Simulation summary

DFT-r2SCAN gives Ca4N2S (Cmcm, No. 63) a stiffness coefficient c44 of 43.5 GPa, a stiffness coefficient c55 of 30.5 GPa and a stiffness coefficient c66 of 41.7 GPa.